Computed values

1. Ag9Cu8Ga21O36 (P-3m1, trigonal), wavelength: 950, thickness: 10: GGA-PBEsol a* (CIE 1976 L*a*b*) 7, b* -21, C* 22, solar absorptivity of a planar surface 61 %, visible light transmittance of a film 10 nm thick 92 %, width of the hyperbolic energy window 0.60 eV